According to DFT (r2SCAN), the Cd–O complex (Cd<sub>Ga</sub>–O<sub>N</sub>) in gallium mononitride (GaN) has an E(d = 3.23 Å) − E(nearest pair) for q = 0 (lowest found) of 0.57 eV, an E(d = 3.73 Å) − E(nearest pair) for q = 0 (lowest found) of 0.62 eV, an E(d = 3.74 Å) − E(nearest pair) for q = 0 (lowest found) of 0.61 eV and an E(d = 4.54 Å) − E(nearest pair) for q = 0 (lowest found) of 0.58 eV.
At the DFT (r2SCAN) level, the N–Sc complex (N<sub>C</sub>–Sc<sub>Si</sub>) in 4H-carborundum shows an E(d = 3.61 Å) − E(nearest pair) for q = 0 (lowest found) of 1.09 eV.
According to DFT (r2SCAN), P on Si's site next to Sb on Si's site in zinc-blende SiGe [F-43m] (an ordered alloy) has an E(d = 5.55 Å) − E(nearest pair) for q = +2 (lowest found) of -0.07 eV.
According to DFT (r2SCAN), the Se–vacancy complex (Se<sub>S</sub>–V<sub>Mo</sub>) in molybdenite (molybdenum(IV) sulfide) [P6<sub>3</sub>/mmc, No. 194] has an E(d = 3.98 Å) − E(nearest pair) for q = 0 (lowest found) of 0.17 eV, an E(d = 4.61 Å) − E(nearest pair) for q = 0 (lowest found) of 0.19 eV and an E(d = 5.08 Å) − E(nearest pair) for q = 0 (lowest found) of 0.20 eV.